r²SCAN run on La₂Ni₅Cu₅ (Pmmm, #47) finished: density of states at the Fermi level = 0.53 per eV per atom
r²SCAN run on Sr₃Nb₂O₇ (I4/mmm, #139) finished: density of states at the Fermi level = 0.21 per eV per atom
r²SCAN run on HfCuAl (P-6m2, #187) finished: density of states at the Fermi level = 0.47 per eV per atom
r²SCAN run on TaV₂Sn (P4/mmm, #123) finished: density of states at the Fermi level = 0.51 per eV per atom
r2SCAN+rVV10 run on MgSnSb (Cm, #8) finished: density of states at the Fermi level = 0.034 per eV per atom
r²SCAN run on Mn₂FeIr (I-4m2, #119) finished: density of states at the Fermi level = 0.41 per eV per atom
r²SCAN run on Mn₆FePt (P4/mmm, #123) finished: density of states at the Fermi level = 0.53 per eV per atom
r²SCAN run on YPdIn3 (Pnma) finished: density of states at the Fermi level = 0.40 per eV per atom
r²SCAN run on PdPtCuIn (I-4m2, #119) finished: density of states at the Fermi level = 0.23 per eV per atom
r2SCAN+rVV10 run on Ba₆Te₃SCl₂ (C2/m, #12) finished: density of states at the Fermi level = 0.37 per eV per atom
r²SCAN run on FeRh4IrPt2 (P2/m) finished: density of states at the Fermi level = 0.97 per eV per atom
r²SCAN run on Ba2Pd4AgIn3 (P-4m2) finished: density of states at the Fermi level = 0.48 per eV per atom
r²SCAN run on Sc₃PdZn₃Ge₂ (P-62m, #189) finished: density of states at the Fermi level = 0.34 per eV per atom
r²SCAN run on BaCu₃Si₂ (C2/m, #12) finished: density of states at the Fermi level = 0.41 per eV per atom
r2SCAN+rVV10 run on La₆IrSe₃S₂ (C2/m, #12) finished: density of states at the Fermi level = 0.52 per eV per atom
r²SCAN run on Ca2FeSn2 (C2/m) finished: density of states at the Fermi level = 0.23 per eV per atom
r²SCAN run on Sc₂TaRh₅B₂ (P4/mbm, #127) finished: density of states at the Fermi level = 0.31 per eV per atom
r²SCAN run on CaGa₅ (I4/mmm, #139) finished: density of states at the Fermi level = 0.25 per eV per atom
r²SCAN run on Ti₄Nb₃In (P4/mmm, #123) finished: density of states at the Fermi level = 1.04 per eV per atom
r²SCAN run on YNi₅Ga₇ (Imm2, #44) finished: density of states at the Fermi level = 0.35 per eV per atom
r²SCAN run on Y₂MnIr₂ (Immm, #71) finished: density of states at the Fermi level = 0.64 per eV per atom
r²SCAN run on Y₂Cu₄SnGe₃ (P-4m2, #115) finished: density of states at the Fermi level = 0.33 per eV per atom
r²SCAN run on Y₅Co₂Bi (I4/mcm, #140) finished: density of states at the Fermi level = 0.51 per eV per atom
r2SCAN+U run on Np₂O₂Br₅ (C2/m, #12) finished: density of states at the Fermi level = 0.19 per eV per atom
r²SCAN run on Sc₄Mg₃Bi (C2/m, #12) finished: density of states at the Fermi level = 0.78 per eV per atom
r²SCAN run on Sr₂Zn₅Si (Cmcm, #63) finished: density of states at the Fermi level = 0.59 per eV per atom
r2SCAN+rVV10 run on La₄SiTe₃ (I4/mmm, #139) finished: density of states at the Fermi level = 0.44 per eV per atom
r²SCAN run on PdGeBi (C2/m) finished: density of states at the Fermi level = 0.34 per eV per atom
r²SCAN run on La₂Mg₄NiRu (Amm2, #38) finished: density of states at the Fermi level = 0.63 per eV per atom
r²SCAN run on Y₅Pd₂Ag (I4/mcm, #140) finished: density of states at the Fermi level = 0.90 per eV per atom
r²SCAN run on Sr₂Pt₄AlGe₃ (P-4m2, #115) finished: density of states at the Fermi level = 0.49 per eV per atom
r²SCAN run on La₂PtP₂ (P6₃/mmc, #194) finished: density of states at the Fermi level = 0.22 per eV per atom